Computed values

Q: What does PET-OMAD-S (machine-learned potential) give for orthorhombic Ge2Si (Imm2)?
A: The cell volume V (12 atoms) is 260.4 Å³.

Task: estimate the HSE result for tetragonal Cu2LiSbS4 (I-42m).
Answer: volume of the conventional unit cell 326.3 Å³ and number of formula units Z 2

Q: What does r2SCAN+D3(BJ) give for Mg5InGa (P4/mmm)?
A: The cell volume V (Z = 1) is 153.4 Å³.

Q: What does PET-OMat-S+D3(BJ) (machine-learned potential) give for hexagonal GaInSe2 (P-6m2)?
A: The unit-cell volume is 214.4 Å³ and the number of atoms in the cell is 8.

Task: estimate the r2SCAN+U result for monoclinic MgFe3O10P2 (P21/m).
Answer: cell volume V 353.9 Å³, number of atoms in the cell 32 and volume per atom 11.06 Å³

Task: estimate the r2SCAN+rVV10 result for cubic Al4Ga6Zn3Ge3P16 (P-43n).
Answer: unit cell volume (Z = 2) 1283 Å³ and volume per atom 20.05 Å³

Task: estimate the r2SCAN+D4 result for trigonal MoTaSe3Cl (P3m1).
Answer: cell volume V (6 atoms) 125.5 Å³

Task: estimate the r²SCAN result for YBi2O4Cl (P4/mmm).
Answer: unit-cell volume (8 atoms) 134.0 Å³ and volume per atom 16.75 Å³

Q: What does PET-OMat-S (machine-learned potential) give for CrZr2NbN4 (I-4m2)?
A: The cell volume is 179.2 Å³ and the number of formula units Z is 2.

Task: estimate the GGA-PBEsol result for WCu3 (I4/mmm).
Answer: cell volume V 99.70 Å³, number of atoms in the cell 8 and volume per atom 12.46 Å³

Q: What does r²SCAN give for trigonal Zn3HgS3Se (P3m1)?
A: The unit-cell volume is 174.5 Å³ and the number of formula units Z is 1.

Task: estimate the HSE result for tetragonal Mg3SrSiN4 (I41/a).
Answer: conventional cell volume (144 atoms) 1790 Å³